Simulation summary

compound  space group  case  method  remark  result
InRuNiSc  No. 47  -  r²SCAN  -  elastic constant (C11) 221 GPa; elastic constant (C12) 118 GPa; elastic constant (C13) 120 GPa; elastic constant (C22) 226 GPa; elastic constant (C23) 92.1 GPa; elastic constant (C33) 251 GPa
In<sub>9</sub>Ni<sub>4</sub>Pr<sub>11</sub>  No. 65  -  r²SCAN  -  plasma frequency 2.23 eV; rms Fermi velocity 2.81 ×10⁵ m/s; resistivity times mean free path 31.7 ×10⁻¹⁶ Ω m²; lowest plasma frequency 1.47 eV; highest plasma frequency 3.14 eV; resistivity times mean free path along best axis 16.2 ×10⁻¹⁶ Ω m²
CoZrBC  No. 129  -  r²SCAN  metallic, and in good metals electrons carry most of the heat  bulk over shear modulus 1.83; longitudinal sound speed 7.84 km/s; transverse sound speed 4.41 km/s; mean sound speed 4.90 km/s; Debye temperature 666 K; minimum lattice thermal conductivity 1.9 W/(m K)
Ca<sub>5</sub>Sr<sub>3</sub>As<sub>4</sub>  No. 5  +1.12% shear strain between [010] and [001]  GGA-PBEsol  -  energy relative to the unstrained cell 0.216 meV/atom; shear stress 0.216 GPa
Ba4I2SeTe  P2/m  -  r2SCAN+rVV10  -  permittivity at 633 nm (ε1) 0.90; permittivity at 633 nm (ε2) 0.67
Y2Ag3Al5  Ibam  -  r²SCAN  -  wavelength (dip in reflectance) 520 nm; reflectance (dip in reflectance) 46 %
SnCuAg  No. 38  -  DFT-LDA  -  density of states within about 0.2 eV of the Fermi level 0.329 states/eV per atom; mean Fermi velocity 9.745 10⁵ m/s
MgNiTiP<sub>3</sub>O<sub>12</sub>  No. 161  -  r2SCAN+U  -  volume 11.8 Å³ per atom
Au<sub>3</sub>La<sub>3</sub>Sb<sub>4</sub>  No. 220  -  r2SCAN+rVV10  -  formation energy -1.09 eV per atom
Sc2SeO6  P321  -  r²SCAN  -  bulk modulus 175 GPa
SnGe<sub>7</sub>Te<sub>8</sub>  No. 160  As substitutional on Ge, site 9b at 0.17 0.83 0.33  r2SCAN+rVV10 with HSE06 band edges  -  relaxation energy (hole capture at charge 0) 0.12 eV; mean phonon energy (hole capture at charge 0) 12 meV; lower bound on the Huang Rhys factor (hole capture at charge 0) 10.5
Sn<sub>2</sub>AgLa  No. 129  -  r²SCAN  -  field gradient Vzz (La) 3.63 ×10²¹ V/m²; field gradient's asymmetry (La) 0.00; quadrupole coupling size (La) 18.1 MHz; highest NQR line (La) 3.87 MHz; field gradient Vzz (Ag) -1.67 ×10²¹ V/m²; field gradient's asymmetry (Ag) 0.00
GaMnSm<sub>3</sub>S<sub>7</sub>  No. 173  (11-20)-oriented surface, terminated by Sm over SmS<sub>2</sub>, from the bulk band edges  HSE  4f levels left out  surface ionization energy 4.62 eV
tetradymite (Bi<sub>2</sub>Te<sub>2</sub>S)  -  Pb substitutional on Bi, in the growth that favours it most  r2SCAN+rVV10 with HSE06 band edges  -  formation energy with Fermi level in mid gap 0.26 eV
Mn2CrGeS6  R3  +3% uniaxial strain along [0001]  GGA-PBEsol  -  density of states within about 0.2 eV of the Fermi level 0.514 states/eV per atom; spin polarisation near the Fermi level -67.80 %; largest spin moment on one atom 2.393 μB; energy relative to the unstrained cell 4.869 meV/atom; uniaxial stress, positive in tension 3.327 GPa
Ccce AuSn4(010) on R32 Ni3S2(10-11)  -  -  r2SCAN+rVV10  -  work of separation 0.98 J/m²; shortest distance across 2.51 Å; contact potential -0.53 eV
Ta<sub>6</sub>Mg<sub>3</sub>O<sub>11</sub>  No. 164  at 600 K  r²SCAN  -  frequency below which heat is carried in 100 nm grains (50%) 74 cm-1; frequency below which heat is carried in 100 nm grains (90%) 217 cm-1
SnSr<sub>3</sub>I<sub>2</sub>  No. 12  temperature: 900, bands: hse06, carriers: electrons, doping: 19  AMSET without the carriers' screening of phonons (r2SCAN's bands fitted to HSE06's, with spin-orbit coupling)  -  mobility of electrons at 900 K by AMSET 15 cm²/(V s); mobility of electrons at 900 K by AMSET along the second-best axis 14 cm²/(V s); share of polar phonons in the pure crystal's scattering of electrons at 900 K 95 %; rate at which polar phonons scatter electrons in the pure crystal at 900 K 264.4 per ps; mobility with 10¹⁹ electrons per cm³ at 900 K by AMSET 14 cm²/(V s); conductivity with 10¹⁹ electrons per cm³ at 900 K by AMSET 24 S/cm
Co<sub>3</sub>Mn<sub>5</sub>  No. 65  -  r²SCAN  -  elastic constant (C44) 133 GPa; elastic constant (C55) 72.9 GPa; elastic constant (C66) 133 GPa
In<sub>4</sub>Au<sub>2</sub>Ba<sub>3</sub>  No. 12  (100)-oriented surface, terminated by Ba over Au  r²SCAN  -  work function 1.98 eV
WNb<sub>3</sub>S<sub>8</sub>  No. 12  -  rVV10  -  lowest optical phonon at the zone centre (negative if imaginary) 51.37 cm⁻¹
Mg<sub>4</sub>La<sub>3</sub>Ge<sub>4</sub>  No. 71  -  r²SCAN  -  states at the Fermi level 0.29 per eV per atom
Cu<sub>4</sub>BiBa<sub>2</sub>O<sub>8</sub>  No. 65  -  r²SCAN  -  net magnetic moment 0.00 μB per atom
GaFeNiO<sub>4</sub>  No. 74  at 600 K  r2SCAN+U  -  frequency below which heat is carried in 100 nm grains (50%) 102 cm-1; frequency below which heat is carried in 100 nm grains (90%) 274 cm-1
SnZn<sub>3</sub>Cu<sub>4</sub>  No. 229  -  r²SCAN  -  bulk modulus 121 GPa
Gd2Zn17  R-3m  -  r²SCAN  -  interband ε2 (3 eV) 22; interband ε2 (5 eV) 5.5
CuMn<sub>2</sub>P<sub>2</sub>O<sub>8</sub>  No. 2  at 300 K  r2SCAN+U  -  lattice thermal conductivity (a) 7.8 W/(m K); lattice thermal conductivity (b) 7.2 W/(m K); lattice thermal conductivity (c) 6.5 W/(m K)
ZrSe<sub>2</sub>  No. 164  temperature: 300  r2SCAN+rVV10  -  lattice thermal conductivity in its best direction at 300 K by the Boltzmann equation in r2SCAN 11.04 W/(m K); mean lattice thermal conductivity with one isotope of each element at 300 K by the Boltzmann equation in r2SCAN 8.24 W/(m K); share of the heat-carrying phonons' scattering that is by four-phonon collisions at 300 K by the Boltzmann equation in r2SCAN 6.5 %; free path beyond which half of the heat is carried at 300 K by the Boltzmann equation in r2SCAN 53.4 nm; lattice thermal conductivity along a at 300 K by the Boltzmann equation in r2SCAN 11.04 W/(m K); lattice thermal conductivity along b at 300 K by the Boltzmann equation in r2SCAN 11.04 W/(m K)
MnCeGe  No. 129  -  r²SCAN  -  quadrupole coupling size (Ge) 13.1 MHz; highest NQR line (Ge) 2.18 MHz
CrTiP  No. 189  +2.4% biaxial strain in the (0001) plane  LAK  -  density of states within about 0.2 eV of the Fermi level 0.476 states/eV per atom
Zn<sub>4</sub>Pt<sub>15</sub>Mn  No. 123  -  r²SCAN  -  states at the Fermi level per eV per atom of its element (Mn 3d) 0.27; states at the Fermi level per eV per atom of its element (Pt 5d) 0.83; states at the Fermi level per eV per atom of its element (Zn 3d) 0.017
AlGe<sub>2</sub>Sb  No. 122  +1.6% biaxial strain in the (001) plane  LAK  -  energy relative to the unstrained cell 4.360 meV/atom; mean in-plane stress, positive in tension 1.537 GPa